First-principles data

Q: What does r2SCAN give for VSiB (Pmmm)?
A: The total magnetic moment per atom is 0.00 μB/atom.

Task: estimate the r2SCAN result for Rb2Ir2F13 (P-1).
Answer: total magnetic moment per atom 0.29 μB/atom